Compound  Space group  Method  Result
Rb2KSn2Cl7  C2/m  r2SCAN+rVV10  hole mass (at 5° from the normal to the ab plane) 0.97 m_e; hole mass (at 5° from a) 1.2 m_e; hole mass (along b) 2.2 m_e
CoMn4O8  R-3m  r2SCAN+U  hole mass (in the ab plane) 2.5 m_e; hole mass (along c) 1.2 m_e
Na2HfBr6  P-31m  r2SCAN+rVV10  hole mass (in the ab plane) 4.5 m_e; hole mass (along c) 0.51 m_e
Tl2Ca3O6  Pbam  r²SCAN  hole mass (along b) 0.80 m_e; hole mass (along a) 1.7 m_e; hole mass (along c) 2.8 m_e
CeHPo  P-6m2  r²SCAN  hole mass (in the ab plane) 28 m_e; hole mass (along c) 4.5 m_e
LiC4PN4F2  Pbcm  r²SCAN  hole mass (along b) 6.4 m_e; hole mass (along c) 31 m_e
Tl2PrPmSe4  P2/m  r2SCAN+rVV10  hole mass (normal to the ab plane) 0.19 m_e; hole mass (along b) 0.38 m_e; hole mass (along a) 0.38 m_e
LaYS3  P21/m  r2SCAN+rVV10  hole mass (at 15° from [10−1]) 0.39 m_e; hole mass (along b) 1.3 m_e; hole mass (at 15° from [101]) 5.2 m_e
TlBr3  C2/m  r2SCAN+rVV10  hole mass (at 10° from the normal to the ab plane) 1.4 m_e; hole mass (at 10° from a) 3.4 m_e; hole mass (along b) 3.7 m_e
C7H5BrClNO2  P1  r2SCAN+rVV10  hole mass (at 2° from a) 21 m_e
Rb3Pa3UN8  R-3m  r²SCAN  hole mass (in the ab plane) 1.2 m_e; hole mass (along c) 6.4 m_e
KIrIO6  P312  r²SCAN  hole mass (in the ab plane) 2.4 m_e; hole mass (along c) 11 m_e
K3Na2TlF6  C2/m  r²SCAN  hole mass (along b) 1.3 m_e; hole mass (along c) 15 m_e
HgP2  P43212  r²SCAN  hole mass (in the ab plane) 0.86 m_e; hole mass (along c) 0.38 m_e
Sr2NpVO6  P21/c  r²SCAN  hole mass (at 3° from a) 0.94 m_e; hole mass (along b) 0.96 m_e; hole mass (at 3° from the normal to the ab plane) 13 m_e
NaNpO(PO4)  C2/c  r²SCAN  hole mass (along c) 1.7 m_e; hole mass (along b) 34 m_e; hole mass (normal to the bc plane) 39 m_e
Na2MgRhF8  Cmmm  r²SCAN  hole mass (along a) 13 m_e; hole mass (along b) 15 m_e; hole mass (along c) 24 m_e
Ga3BN4  Cm  r²SCAN  hole mass (along b) 0.35 m_e; hole mass (at 27° from the normal to the bc plane) 2.0 m_e; hole mass (at 27° from c) 2.3 m_e
Hf2ON2  C2/c  r²SCAN  hole mass (along [10−1]) 1.3 m_e; hole mass (along b) 2.0 m_e; hole mass (at 24° from [101]) 3.0 m_e
CsK2CdCl5  Immm  r2SCAN+rVV10  hole mass (along b) 0.67 m_e; hole mass (along a) 40 m_e
Li3YI6  C2  r2SCAN+rVV10  hole mass (at 3° from [101]) 1.2 m_e; hole mass (at 3° from [10−1]) 1.5 m_e; hole mass (along b) 1.8 m_e
GdAtBr2  C2/m  r2SCAN+rVV10  hole mass (along [101]) 0.84 m_e; hole mass (along b) 3.1 m_e; hole mass (at 3° from [10−1]) 4.8 m_e
CsPuH2Br8  P-1  r2SCAN+rVV10  hole mass (at 21° from the normal to the ac plane) 4.4 m_e; hole mass (at 19° from [110]) 5.8 m_e; hole mass (at 14° from the normal to the ab plane) 13 m_e
LiPuBr5  C2/c  r2SCAN+rVV10  hole mass (at 13° from a) 2.0 m_e; hole mass (along b) 5.2 m_e; hole mass (at 13° from the normal to the ab plane) 21 m_e
Rb3La2YO6  C2/m  r²SCAN  hole mass (at 11° from a) 2.1 m_e; hole mass (along b) 3.0 m_e; hole mass (at 11° from the normal to the ab plane) 15 m_e
Ca2VN3  C2/c  r²SCAN  hole mass (at 44° from a) 0.85 m_e; hole mass (at 44° from the normal to the ab plane) 2.3 m_e; hole mass (along b) 2.6 m_e
RbLiTiCl6  P312  r2SCAN+rVV10  hole mass (in the ab plane) 8.3 m_e; hole mass (along c) 50 m_e
GeSiON2  P21  r²SCAN  hole mass (along b) 2.6 m_e; hole mass (along [101]) 3.0 m_e; hole mass (along [10−1]) 33 m_e
Ca2YMoO6  C2/m  r2SCAN+U  hole mass (along b) 5.0 m_e; hole mass (at 4° from c) 5.8 m_e; hole mass (at 4° from the normal to the bc plane) 40 m_e
C16H18Cu4I4N6  P-1  r2SCAN+rVV10  hole mass (at 32° from [1−11]) 20 m_e; hole mass (at 20° from the normal to the ac plane) 50 m_e
Li2CeSbS4  Imma  r²SCAN  hole mass (along b) 16 m_e
HgZnCr2O8  P-3m1  r²SCAN  hole mass (in the ab plane) 2.9 m_e; hole mass (along c) 1.6 m_e